[r2SCAN] Pd2RhO4 [C2/m]: Pd 4d PDOS at EF (states/eV/Pd atom) = 0.13, Rh 4d PDOS at EF (states/eV/Rh atom) = 0.58, O 2p PDOS at EF (states/eV/O atom) = 0.18
[r2SCAN] Ir₂Zn intermetallic [No. 12]: Ir 5d PDOS at EF (states/eV/Ir atom) = 1.03, Zn 3d PDOS at EF (states/eV/Zn atom) = 0.020
[r2SCAN] Ti3InO [Imma]: Ti 3d PDOS at EF (states/eV/Ti atom) = 0.55, In 5s PDOS at EF (states/eV/In atom) = 0.018, In 5p PDOS at EF (states/eV/In atom) = 0.14, O 2p PDOS at EF (states/eV/O atom) = 0.042
[r2SCAN] Sc₄GeC₂Sb [No. 187]: Sc 3d PDOS at EF (states/eV/Sc atom) = 0.40, Ge 4s PDOS at EF (states/eV/Ge atom) = 0.017, Ge 4p PDOS at EF (states/eV/Ge atom) = 0.34, C 2p PDOS at EF (states/eV/C atom) = 0.015, Sb 5s PDOS at EF (states/eV/Sb atom) = 0.014, Sb 5p PDOS at EF (states/eV/Sb atom) = 0.31
[r2SCAN] YMg₂Cu₂ intermetallic [No. 139]: Y 4d PDOS at EF (states/eV/Y atom) = 1.27, Cu 3d PDOS at EF (states/eV/Cu atom) = 0.089
[r2SCAN] Mg14MnZn [P-6m2]: Mn 3d PDOS at EF (states/eV/Mn atom) = 0.80, Zn 3d PDOS at EF (states/eV/Zn atom) = 0.004
[r2SCAN] lanthanum iridium copper germanide (La₂IrCuGe₄) [No. 38]: La 5d PDOS at EF (states/eV/La atom) = 0.37, La 4f PDOS at EF (states/eV/La atom) = 0.078, Ir 5d PDOS at EF (states/eV/Ir atom) = 0.35, Cu 3d PDOS at EF (states/eV/Cu atom) = 0.12, Ge 4s PDOS at EF (states/eV/Ge atom) = 0.038, Ge 4p PDOS at EF (states/eV/Ge atom) = 0.24
[r2SCAN] ZnInGa5 [P4/mmm]: Zn 3d PDOS at EF (states/eV/Zn atom) = 0.014, In 5s PDOS at EF (states/eV/In atom) = 0.12, In 5p PDOS at EF (states/eV/In atom) = 0.25, Ga 4s PDOS at EF (states/eV/Ga atom) = 0.11, Ga 4p PDOS at EF (states/eV/Ga atom) = 0.26
[r2SCAN] barium tin germanide (Ba₄SnGe) [No. 15]: Ba 5d PDOS at EF (states/eV/Ba atom) = 0.30, Sn 5s PDOS at EF (states/eV/Sn atom) = 0.011, Sn 5p PDOS at EF (states/eV/Sn atom) = 0.25, Ge 4s PDOS at EF (states/eV/Ge atom) = 0.010, Ge 4p PDOS at EF (states/eV/Ge atom) = 0.35
[r2SCAN+rVV10] Y8Sn3BiTe4 [R-3m]: Y 4d PDOS at EF (states/eV/Y atom) = 0.28, Sn 5s PDOS at EF (states/eV/Sn atom) = 0.001, Sn 5p PDOS at EF (states/eV/Sn atom) = 0.11, Bi 6s PDOS at EF (states/eV/Bi atom) = 0.001, Bi 6p PDOS at EF (states/eV/Bi atom) = 0.057, Te 5s PDOS at EF (states/eV/Te atom) = 0.001
[r2SCAN] Ba₃Ag₃Ga₈ intermetallic [No. 71]: Ba 5d PDOS at EF (states/eV/Ba atom) = 0.54, Ag 4d PDOS at EF (states/eV/Ag atom) = 0.050, Ga 4s PDOS at EF (states/eV/Ga atom) = 0.042, Ga 4p PDOS at EF (states/eV/Ga atom) = 0.34
[r2SCAN] YIrAl₅ intermetallic [No. 123]: Y 4d PDOS at EF (states/eV/Y atom) = 0.38, Ir 5d PDOS at EF (states/eV/Ir atom) = 0.23, Al 3p PDOS at EF (states/eV/Al atom) = 0.16